Simulation summary

r2SCAN run on Na3As (space group #194) finished: magnetic moment per atom = 0.00 μB/atom
HSE06 run on Mg2TaN3 (space group #71) finished: calculated band gap E_g = 1.28 eV
PBEsol run on Mg8SnGe3 (space group #221) finished: atomic volume = 22.4 Å^3/atom
time-dependent r2SCAN run on RbLiS (space group #62) finished: TDDFT principal electron energy-loss peak position = 21.6 eV
r2SCAN+D4 run on (CO2)(C3N3Cl3) (space group C2/m) finished: calculated band gap E_g = 4.16 eV
r2SCAN run on PbSi5O12 (space group C2/m) finished: DOS effective mass of electrons m_de = 0.51 m_e, electron effective mass in the lightest direction = 0.38 m_e, m*_e along the heaviest axis = 0.80 m_e, energy separation to the next conduction band at the CBM = 2.32 eV, hole DOS mass = 1.48 m_e, hole effective mass in the lightest direction = 1.18 m_e
r2SCAN run on ZnGe2As2 (space group #141) finished: enthalpy of formation = -0.15 eV per atom
r2SCAN run on CsMgCd (space group #121) finished: calculated band gap E_g = 0.00 eV